Simulation summary

Calculations on Sr2MnN3 in P-1 with r2SCAN meta-GGA yield a bulk modulus of 94 GPa. Calculations on tetragonal Ta2NbMo in P4/mmm with r2SCAN meta-GGA yield a bulk modulus of 212 GPa. With r2SCAN meta-GGA, we obtain for tetragonal Ir5ZnGa4 in P4/mmm a bulk modulus of 245 GPa. With DFT (PBEsol), we obtain for cubic YNi4In in F-43m a bulk modulus of 152 GPa. With r2SCAN meta-GGA, we obtain for SrAuIn4 in Cmcm a bulk modulus of 52 GPa. Calculations on tetragonal La3GaO in P4/mmm with r2SCAN meta-GGA yield a bulk modulus of 57 GPa. With r2SCAN meta-GGA, we obtain for Ca3Sc4O9 in R3 a bulk modulus of 145 GPa. Calculations on orthorhombic Sb5Se in Imm2 with r2SCAN+rVV10 yield a bulk modulus of 43 GPa. Calculations on tetragonal Pt7ZnBi2P2 in I4/mmm with r2SCAN meta-GGA yield a bulk modulus of 151 GPa. With r2SCAN+rVV10, we obtain for Tl2BaSnTe4 in P-421c a bulk modulus of 24 GPa. With r2SCAN+U+rVV10, we obtain for rhombohedral GaMoF6 in R-3 a bulk modulus of 44 GPa. Calculations on monoclinic Sr4In5Ge2 in P2/m with r2SCAN meta-GGA yield a bulk modulus of 38 GPa. With r2SCAN meta-GGA, we obtain for rhombohedral Hf2S3 in R-3 a bulk modulus of 88 GPa. With r2SCAN meta-GGA, we obtain for Sc3RhC4 in C2/m a bulk modulus of 190 GPa. Calculations on tetragonal Y2Ir4Ga3Sn in P-4m2 with r2SCAN meta-GGA yield a bulk modulus of 149 GPa. Calculations on tetragonal AgCuCdSiSe4 in I-4 with r2SCAN meta-GGA yield a bulk modulus of 60 GPa.